Calculated properties

* Na3Li3CrBr8 (space group C2/m): r2SCAN+U+rVV10 energy above the convex hull 14 meV per atom, theoretical density 3.61 g/cm³
* Ca3Au8Ge3 (space group C2/m): r2SCAN meta-GGA average partial charge on calcium by Bader partitioning 1.47 e, average partial charge on gold by Bader partitioning -0.64 e, average partial charge on germanium by Bader partitioning 0.24 e
* Zr3NiPd2Zn3 (space group P-62m): r2SCAN meta-GGA minimum Ni–Zn interatomic distance 2.48 Å, minimum Pd–Zn interatomic distance 2.68 Å, minimum Zr–Ni interatomic distance 2.77 Å
* CsTl2NbSe4 (space group I222): r2SCAN+rVV10 energy above the convex hull 70 meV per atom, E_coh 3.73 eV/atom, theoretical density 5.65 g/cm³, SOC-corrected formation energy -0.817 eV/atom
* Hf4AgZn (space group P4/mmm): DFT (PBEsol) bulk modulus B 121 GPa
* AgCSO3F3 (space group R-3), (10-11) surface, ending in F over O (out of AgO), F, C (out of CF), S, O, F (out of CF), O, Ag (out of AgO) and F: r2SCAN+rVV10 surface energy γ 0.32 J/m^2
* RhZn2Ga (space group P2_1/m): PET-OMAD-S (machine-learned potential) average volume per atom 13.8 A^3/atom
* Ba2InAsS5 (space group Cmc2_1): r2SCAN+rVV10 average partial charge on barium by Bader partitioning 1.49 e, average partial charge on indium by Bader partitioning 1.31 e, average partial charge on arsenic by Bader partitioning 0.90 e, average partial charge on sulfur by Bader partitioning -1.04 e